DFT results

* orthorhombic Os2Cs4OCl10 (No. 61): r2SCAN + SOC r2SCAN gap with the coupling 0.70 eV
* zircon-type tantalum orthoborate, T/K = 300: r2SCAN meta-GGA cubic forces at classical thermal displacements percent of harmonic 10, four phonon percent of heat carrying phonons scattering 3, tunnelling percent of conductivity 1
* Rb2CuBr3 (Pnma), (100) surface, ending in Rb over Br and Br: r2SCAN+rVV10 outer atoms move out from slab middle (Rb) -0.28 Å
* tetragonal Pd4ZrHf2Sb4 (No. 121), T/K = 600: r2SCAN meta-GGA frequency below which heat is carried (50%) 41 cm-1, frequency below which heat is carried (90%) 93 cm-1
* orthorhombic Cu2Rh2La3Si4 (No. 71): r2SCAN meta-GGA interband ε2 (3 eV) 11, interband ε2 (5 eV) 7.7
* monoclinic HgI3 (No. 5): r2SCAN+rVV10 shear modulus 5.4 GPa, Young's modulus 14.0 GPa, Poisson ratio 0.29, density 5.97 g/cm³, hydrostatic bulk modulus 10.4 GPa, universal anisotropy index 3.3
* monoclinic NpY2Rb2S6 (No. 12): r2SCAN+rVV10 energy above hull 3 meV/atom, cohesive energy 5.16 eV/atom, density 4.00 g/cm³, formation energy with spin-orbit coupling -2.088 eV/atom
* epsilon-Hf3N2: r2SCAN meta-GGA calculated band gap 0.00 eV
* trigonal In3PAs2 (No. 164): MACE-MPA-0 (machine-learned potential) bulk modulus 68 GPa
* tetragonal ZnZrSc4(110) surface (No. 123), thickness t = 4.5 Å: r2SCAN meta-GGA mean distance to the nearest neighbour 2.869 Å, distance between the film's outermost nuclei 2.095 Å, shortest distance between two atoms 2.741 Å
* cubic CrFe2Ge (No. 216): r2SCAN meta-GGA electrons per atom (filled shells, Fe 3d) 6.8, band centre from the Fermi level (filled shells, Fe 3d) -2.91 eV, electrons per atom (filled shells, Cr 3d) 5.2, band centre from the Fermi level (filled shells, Cr 3d) -2.82 eV, electrons per atom (filled shells, Ge 4s) 1.4, band centre from the Fermi level (filled shells, Ge 4s) -10.22 eV
* scheelite strontium tungsten oxide(101) surface, Sr-terminated, with O beneath, from the bulk band edges: r2SCAN meta-GGA surface ionization energy 6.06 eV
* Fe0.25Al0.75BO3 (R-3c), random alloy: r2SCAN+U mixing energy 7.9 meV/atom, interaction parameter 0.212 eV per shared site, net spin moment 0.00 μB/atom, density 3.77 g/cm³, volume above Vegard's law 0.2 %
* orthorhombic Sc2NiBaS4 (No. 63): r2SCAN meta-GGA electron density of states mass 2.1 m_e, effective density of conduction states at 300 K 7.8e+19 per cm³, distance to the next conduction band 0.00 eV, hole mass 0.99 m_e, hole density of states mass 1.1 m_e, effective density of valence states at 300 K 2.8e+19 per cm³
* monoclinic BiInS2 (No. 15): MACE-MPA-0 (machine-learned potential) lowest optical phonon at the zone centre (negative if imaginary) -60.45 cm⁻¹
* tetragonal PdRhTi4 (No. 123), under biaxial strain of -1% in the (001) plane: HSE06 hybrid DFT volume 15.4 Å³ per atom
* tetragonal SnAlHf4 (No. 97): r2SCAN meta-GGA wavelength (dip in reflectance) 560 nm, reflectance (dip in reflectance) 45 %
* tetragonal In2Ba3O5Se (No. 123): r2SCAN meta-GGA energy above hull 0.0 meV/atom, cohesive energy 4.85 eV/atom, density 6.37 g/cm³
* La4Ni6Au2SiGe7 (I-42m), +1% biaxial strain in the (001) plane: GGA-PBEsol density of states within about 0.4 eV of the Fermi level 0.565 states/eV per atom, energy relative to the unstrained cell 1.612 meV/atom, mean in-plane stress, positive in tension 1.552 GPa
* Sr5Ge7 (P-62m): r2SCAN meta-GGA electrons per atom (filled shells, Ge 4s) 1.5, band centre from the Fermi level (filled shells, Ge 4s) -8.47 eV, electrons per atom (filled shells, Ge 4p) 3.3, band centre from the Fermi level (filled shells, Ge 4p) -2.53 eV
* tetragonal InMg2AgSe4 (No. 121): r2SCAN + SOC undoped conductivity over relaxation time (900 K) 0.00026 ×10¹⁸ per Ω m s
* crystalline HfMoN2 on amorphous HfO2 with 4.5 O/nm² between them: r2SCAN meta-GGA (remark: a learned potential made the glass; this method failed its lab check) effective work function 4.564 eV
* h-boron nitride (No. 194), free holes: r2SCAN + SOC Seebeck coefficient at 600 K (doping 1e+18 per cm³) 769 μV/K, Seebeck coefficient at 600 K (doping 1e+19 per cm³) 571 μV/K, Seebeck coefficient at 600 K (doping 1e+20 per cm³) 372 μV/K, Seebeck coefficient at 600 K (doping 1e+21 per cm³) 174 μV/K
* hexagonal Al3PtZr2 (No. 194): r2SCAN meta-GGA plasma frequency 2.88 eV, rms Fermi velocity 3.10 ×10⁵ m/s, resistivity times mean free path 20.7 ×10⁻¹⁶ Ω m², lowest plasma frequency 1.89 eV, highest plasma frequency 4.21 eV, resistivity times mean free path along best axis 10.8 ×10⁻¹⁶ Ω m²